Computed values

Crystal & Symmetry & Functional & Result \\
\hline
tetragonal IrNiCa$_2$N$_2$ & P4$_2$/mnm & r2SCAN meta-GGA & N NQCC (absolute value) 1.94 MHz; highest N NQR frequency 1.49 MHz \\
monoclinic BiRb$_2$F$_6$ & P2$_1$/c & r2SCAN meta-GGA & Bi NQCC (absolute value) 43.7 MHz; highest Bi NQR frequency 7.03 MHz \\
trigonal PuCaRbCl$_6$ & P$\bar{3}$1c & r2SCAN+U & Ca NQCC (absolute value) 0.358 MHz; highest Ca NQR frequency 0.075 MHz; electric field gradient (EFG) V$_{zz}$ at chlorine nuclei -3.32 ×10²¹ V/m²; asymmetry parameter η of the Cl EFG tensor 0.82; Cl NQCC (absolute value) 6.56 MHz; highest Cl NQR frequency 3.63 MHz \\
rhombohedral Ag$_2$MgLa & R$\bar{3}$m & r2SCAN meta-GGA & Mg NQCC (absolute value) 8.76 MHz; highest Mg NQR frequency 2.63 MHz; electric field gradient (EFG) V$_{zz}$ at silver nuclei 7.42 ×10²¹ V/m²; asymmetry parameter η of the Ag EFG tensor 0.00 \\
cubic RuCrV$_6$ & Pm$\bar{3}$ & r2SCAN meta-GGA & Cr NQCC (absolute value) 0.527 MHz; highest Cr NQR frequency 0.265 MHz; electric field gradient (EFG) V$_{zz}$ at ruthenium nuclei 0.60 ×10²¹ V/m²; asymmetry parameter η of the Ru EFG tensor 0.49; Ru NQCC (absolute value) 6.68 MHz; highest Ru NQR frequency 1.92 MHz \\
Hf3Ni2Cu & Cmmm & r2SCAN meta-GGA & Cu NQCC (absolute value) 4.68 MHz; highest Cu NQR frequency 2.49 MHz \\
orthorhombic ZnBa$_4$O & Cmcm & r2SCAN meta-GGA & O NQCC (absolute value) 0.243 MHz; highest O NQR frequency 0.067 MHz \\
tetragonal AuNiLaGe$_2$ & P4/nmm & r2SCAN meta-GGA & Ni NQCC (absolute value) 6.13 MHz; highest Ni NQR frequency 3.07 MHz \\
rhombohedral In$_4$ScCaO$_8$ & R3m & r2SCAN meta-GGA & Sc NQCC (absolute value) 11.0 MHz; highest Sc NQR frequency 2.35 MHz \\
tetragonal ZnHgO$_2$ & I$\bar{4}$2d & r2SCAN meta-GGA & O NQCC (absolute value) 1.14 MHz; highest O NQR frequency 0.340 MHz \\
tetragonal RhGaNiO$_4$ & P4$_1$22 & r2SCAN+U & Ga NQCC (absolute value) 8.92 MHz; highest Ga NQR frequency 4.97 MHz; electric field gradient (EFG) V$_{zz}$ at rhodium nuclei -1.43 ×10²¹ V/m²; asymmetry parameter η of the Rh EFG tensor 0.90 \\
rhombohedral RhScBa$_3$O$_6$ & R$\bar{3}$c & r2SCAN meta-GGA & Sc NQCC (absolute value) 29.2 MHz; highest Sc NQR frequency 6.26 MHz; electric field gradient (EFG) V$_{zz}$ at rhodium nuclei 2.76 ×10²¹ V/m²; asymmetry parameter η of the Rh EFG tensor 0.00; electric field gradient (EFG) V$_{zz}$ at oxygen nuclei 7.49 ×10²¹ V/m²; asymmetry parameter η of the O EFG tensor 0.12 \\